Calculated properties

With r2SCAN + SOC, we obtain for CaLaB5O10 in P21/c a magnitude of the valence-band spin splitting of 0.00 meV, a valence-band linear Rashba/Dresselhaus spin-splitting coefficient of 0.00 eV Å, a conduction band spin-splitting energy of 0.00 meV and a k-linear conduction-band spin-splitting coefficient of 0.00 eV Å. Calculations on Cs2KTlF6 in Fm-3m with r2SCAN + SOC yield a magnitude of the valence-band spin splitting of 0.00 meV, a valence-band linear Rashba/Dresselhaus spin-splitting coefficient of 0.00 eV Å, a conduction band spin-splitting energy of 0.00 meV and a k-linear conduction-band spin-splitting coefficient of 0.00 eV Å.